First-principles data

r2SCAN run on U2Co3Al (P6_3/mmc) finished: calculated band gap with spin-orbit coupling = 0.00 eV
HSE06 run on Sr2CuSbP (Cmc21) finished: calculated band gap with spin-orbit coupling = 0.00 eV
r2SCAN run on WCo7 (Fm-3m) finished: calculated band gap with spin-orbit coupling = 0.00 eV
r2SCAN run on CuPuZrS4 (Imma) finished: calculated band gap with spin-orbit coupling = 0.00 eV
r2SCAN+rVV10 run on BaNi4Bi12 (Im-3) finished: calculated band gap with spin-orbit coupling = 0.00 eV
r2SCAN+rVV10 run on RbLiSnSb2 (I-4m2) finished: calculated band gap with spin-orbit coupling = 0.00 eV
r2SCANh run on Ti8OsSi15O48 (P1) finished: calculated band gap with spin-orbit coupling = 2.01 eV, density = 3.48 g/cm³, energy above competing phases = 62 meV/atom
HSE06 run on CuxAg1−xInTe2 (x = 0.5) (I-42d), random mixed crystal finished: calculated band gap with spin-orbit coupling = 0.82 eV, calculated gap bowing = 0.05 eV
r2SCAN run on BaPd2SnSb (P4/nmm) finished: calculated band gap with spin-orbit coupling = 0.00 eV
HSE06 run on Li4Sr2CaSb4 (Immm) finished: calculated band gap with spin-orbit coupling = 0.00 eV
HSE06 run on Ba2GaTeS5 (Cmc21) finished: calculated band gap with spin-orbit coupling = 0.00 eV
HSE06 run on Ni2SbSe3 (R-3m) finished: calculated band gap with spin-orbit coupling = 0.00 eV
r2SCAN run on Nb6SnTe (Pm-3) finished: calculated band gap with spin-orbit coupling = 0.00 eV
r2SCAN run on IrPt7 (Fm-3m) finished: calculated band gap with spin-orbit coupling = 0.00 eV
HSE06 run on Al23SnB8N32 (P1) finished: calculated band gap with spin-orbit coupling = 1.90 eV
r2SCAN run on Cs2Ni2PuS4 (C2/m) finished: calculated band gap with spin-orbit coupling = 0.00 eV
r2SCAN run on Sc4Pt2ZnGa (R-3m) finished: calculated band gap with spin-orbit coupling = 0.00 eV
r2SCAN run on CrPd3Au2 (Cmmm) finished: calculated band gap with spin-orbit coupling = 0.00 eV
HSE06 run on GaxB1−xN (x = 0.969) (F-43m), random mixed crystal finished: calculated band gap with spin-orbit coupling = 3.10 eV
HSE06 run on CuxAg1−xGaS2 (x = 0.25) (I-42d), random mixed crystal finished: calculated band gap with spin-orbit coupling = 2.10 eV, calculated gap bowing = 0.60 eV
r2SCAN+rVV10 run on Ba4PtP (P2/m) finished: calculated band gap with spin-orbit coupling = 0.00 eV
HSE06 run on Ba3V0.7Nb1.3O8 (R-3m), random mixed crystal finished: calculated band gap with spin-orbit coupling = 5.56 eV
r2SCAN run on Ti3NbSn2C2 (P3m1) finished: calculated band gap with spin-orbit coupling = 0.00 eV
r2SCAN run on Au8Ga3 (Cmmm) finished: calculated band gap with spin-orbit coupling = 0.00 eV